Simulation summary

tetragonal CdZn₂Se₃ in I4̄m2 / DFT (PBEsol) / ΔHf: -0.62 eV/atom
trigonal Sr₄MnO₅ in P3m1 / r2SCAN+U / ΔHf: -2.76 eV/atom
orthorhombic tin in Cmce / DFT (r2SCAN) / ΔHf: 0.11 eV/atom; vs lab value: Sn (grey, Fd-3m): formation enthalpy -2.09 kJ/mol (298 K, relative to white Sn)
TaOsP in Pnma / DFT (r2SCAN) / ΔHf: -0.62 eV/atom